1. MgRuAl11 (C2/m): r2SCAN interband part of Im ε(ω) at a photon energy of 3 eV 18, interband part of Im ε(ω) at a photon energy of 5 eV 4.7
2. Sr₂Pd₃In (P6₃/mmc): r2SCAN interband part of Im ε(ω) at a photon energy of 3 eV 11, interband part of Im ε(ω) at a photon energy of 5 eV 4.4
3. Sc2RhZn16 (R3m): r2SCAN interband part of Im ε(ω) at a photon energy of 3 eV 19, interband part of Im ε(ω) at a photon energy of 5 eV 7.6
4. CaNiAl₃ (I4mm): r2SCAN interband part of Im ε(ω) at a photon energy of 0.5 eV 55, interband part of Im ε(ω) at a photon energy of 0.75 eV 42, interband part of Im ε(ω) at a photon energy of 1 eV 35, interband part of Im ε(ω) at a photon energy of 1.25 eV 24, interband part of Im ε(ω) at a photon energy of 1.5 eV 17, interband part of Im ε(ω) at a photon energy of 2 eV 12
5. Ca3Ni6RuB2 (R-3m): r2SCAN interband part of Im ε(ω) at a photon energy of 3 eV 9.9, interband part of Im ε(ω) at a photon energy of 5 eV 7.2
6. Ca2NiSi3 (Fmmm): r2SCAN interband part of Im ε(ω) at a photon energy of 3 eV 11, interband part of Im ε(ω) at a photon energy of 5 eV 8.2
7. VCr₂Mn (I4/mmm): r2SCAN interband part of Im ε(ω) at a photon energy of 3 eV 21, interband part of Im ε(ω) at a photon energy of 5 eV 11
8. Sc2Pt3Al (R-3m): r2SCAN interband part of Im ε(ω) at a photon energy of 0.5 eV 33, interband part of Im ε(ω) at a photon energy of 0.75 eV 37, interband part of Im ε(ω) at a photon energy of 1 eV 36, interband part of Im ε(ω) at a photon energy of 1.25 eV 30, interband part of Im ε(ω) at a photon energy of 1.5 eV 20, interband part of Im ε(ω) at a photon energy of 2 eV 15
9. Mg2NbIr2 (Cmmm): r2SCAN interband part of Im ε(ω) at a photon energy of 0.5 eV 32, interband part of Im ε(ω) at a photon energy of 0.75 eV 26, interband part of Im ε(ω) at a photon energy of 1 eV 22, interband part of Im ε(ω) at a photon energy of 1.25 eV 26, interband part of Im ε(ω) at a photon energy of 1.5 eV 22, interband part of Im ε(ω) at a photon energy of 2 eV 25
10. Nb₂SiTe₄ (P2/m): r2SCAN+rVV10 interband part of Im ε(ω) at a photon energy of 0.5 eV 2.7, interband part of Im ε(ω) at a photon energy of 0.75 eV 9.1, interband part of Im ε(ω) at a photon energy of 1 eV 12, interband part of Im ε(ω) at a photon energy of 1.25 eV 9.7, interband part of Im ε(ω) at a photon energy of 1.5 eV 8.0, interband part of Im ε(ω) at a photon energy of 2 eV 12
11. La₂RuCuN (P4/mmm): r2SCAN interband part of Im ε(ω) at a photon energy of 3 eV 8.6, interband part of Im ε(ω) at a photon energy of 5 eV 7.2
12. Ni₃Pt (Imm2): r2SCAN interband part of Im ε(ω) at a photon energy of 3 eV 12, interband part of Im ε(ω) at a photon energy of 5 eV 5.4
13. GaAlSn (P2₁/m): r2SCAN interband part of Im ε(ω) at a photon energy of 0.5 eV 145, interband part of Im ε(ω) at a photon energy of 0.75 eV 89, interband part of Im ε(ω) at a photon energy of 1 eV 77, interband part of Im ε(ω) at a photon energy of 1.25 eV 59, interband part of Im ε(ω) at a photon energy of 1.5 eV 39, interband part of Im ε(ω) at a photon energy of 2 eV 24
14. Ba₃In₃Al₂ (Cmcm): r2SCAN interband part of Im ε(ω) at a photon energy of 3 eV 12, interband part of Im ε(ω) at a photon energy of 5 eV 4.1
15. La₄PdTe₃ (Cmmm): r2SCAN+rVV10 interband part of Im ε(ω) at a photon energy of 0.5 eV 37, interband part of Im ε(ω) at a photon energy of 0.75 eV 23, interband part of Im ε(ω) at a photon energy of 1 eV 13, interband part of Im ε(ω) at a photon energy of 1.25 eV 10, interband part of Im ε(ω) at a photon energy of 1.5 eV 9.1, interband part of Im ε(ω) at a photon energy of 2 eV 4.0
16. Mn5Sb (Cmmm): r2SCAN interband part of Im ε(ω) at a photon energy of 0.5 eV 54, interband part of Im ε(ω) at a photon energy of 0.75 eV 36, interband part of Im ε(ω) at a photon energy of 1 eV 25, interband part of Im ε(ω) at a photon energy of 1.25 eV 23, interband part of Im ε(ω) at a photon energy of 1.5 eV 22, interband part of Im ε(ω) at a photon energy of 2 eV 17